DFT results

A F_Se center in antifluorite Na2Se (at the allowed chemical potentials that minimize its formation energy) was studied in r2SCAN+rVV10 with HSE06 band edges, where its formation energy with Fermi level in mid gap equals 0.35 eV.
Within PET-OMat-S (machine-learned potential), Co6Cu2FeNi (Amm2, No. 38) is found to have a lowest optical phonon at the zone centre (negative if imaginary) of 74.65 cm⁻¹.
Within AM05, In5PdY3 (P-62m, No. 189) (-0.75% [1-100] uniaxial strain) is found to have a calculated band gap of 0.0 eV.
Within r2SCAN+SOC, Au5CuSn6 (P-31m, No. 162) is found to have a density of states within about 0.4 eV of the Fermi level of 0.345 states/eV per atom.